Simulation summary

[r²SCAN] CaLa2Ni6 (P6/mmm) (remark: the magnetic order is undecided): largest atomic moment = 0.32 μB, magnetisation = 0.00 T, size of the spin polarisation at Fermi level = 0.00 %, lead of parallel spins over the best other order = -2 meV per magnetic atom
[r2SCAN+rVV10] film of HfGeO₄ (112) on YPO₄ (100): work of separation = 1.89 J/m², shortest distance across = 1.88 Å, interface dipole = 0.249 eV
[r²SCAN] MgZnS2 (P-4m2): highest mode slope = 8.6 cm-1/GPa, highest mode Gruneisen parameter = 1.67, least Gruneisen parameter of modes from 50 cm-1 = -1.1, bulk modulus = 68 GPa
[PBEsol] InAg₂CuBa (I4mm, #107), uniaxial strain ε = -1.5% along [001]: density of states within about 0.2 eV of the Fermi level = 0.431 states/eV per atom, energy relative to the unstrained cell = 0.526 meV/atom, uniaxial stress, positive in tension = -0.567 GPa